First-principles data

r2SCAN predicts that SrYMg2Au4 [R-3m] has a plasma energy of 4.94 eV, an rms band velocity at the Fermi level of 6.50 ×10⁵ m/s, a product of resistivity and mean free path of 14.3 ×10⁻¹⁶ Ω m², a min. plasma freq. of 3.33 eV, a maximum plasma frequency of 5.57 eV and a resistivity scaling figure of merit ρλ for the best axis of 11.5 ×10⁻¹⁶ Ω m².